1. Co<sub>3</sub>Pd<sub>9</sub>Te<sub>8</sub> (cobalt palladium telluride) (R32): r2SCAN largest local moment 1.62 Bohr magnetons, magnetisation μ<sub>0M</sub> 0.00 T, absolute DOS spin polarization at E<sub>F</sub> 0.00 %, magnetic energy difference ΔE = E<sub>other</sub> − E<sub>FM</sub> (lowest-energy other order) -87 meV per magnetic atom
2. CaMnTiN<sub>3</sub> (calcium manganese titanium nitride) (Pmmn): r2SCAN largest local moment 2.95 Bohr magnetons, magnetisation μ<sub>0M</sub> 0.00 T
3. Cr<sub>2</sub>SnBi<sub>4</sub> intermetallic (P-3m1): r2SCAN+rVV10 largest local moment 2.94 Bohr magnetons
4. Ba2SrFeN3 (P-1): r2SCAN largest local moment 1.65 Bohr magnetons, magnetisation μ<sub>0M</sub> 0.00 T, magnetic energy difference ΔE = E<sub>other</sub> − E<sub>FM</sub> (lowest-energy other order) -36 meV per magnetic atom
5. Mn<sub>12</sub>Al<sub>14</sub>Pb<sub>3</sub> intermetallic (P4/mmm): r2SCAN largest local moment 3.17 Bohr magnetons, magnetisation μ<sub>0M</sub> 0.00 T, absolute DOS spin polarization at E<sub>F</sub> 0.00 %, magnetic energy difference ΔE = E<sub>other</sub> − E<sub>FM</sub> (lowest-energy other order) -28 meV per magnetic atom
6. IrHfAg2O5 (C2/m, #12): r2SCAN (remark: the magnetic order is undecided) largest local moment 0.47 Bohr magnetons, magnetisation μ<sub>0M</sub> 0.00 T, magnetic energy difference ΔE = E<sub>other</sub> − E<sub>FM</sub> (lowest-energy other order) 0.0 meV per magnetic atom
7. CaLa3Mn2TiNbO12 (P1): r2SCAN+U largest local moment 4.20 Bohr magnetons
8. Ac<sub>2</sub>FeAlO<sub>6</sub> (actinium iron aluminum oxide) (P4/nbm): r2SCAN+U largest local moment 3.90 Bohr magnetons, magnetisation μ<sub>0M</sub> 0.00 T, magnetic energy difference ΔE = E<sub>other</sub> − E<sub>FM</sub> (lowest-energy other order) -240 meV per magnetic atom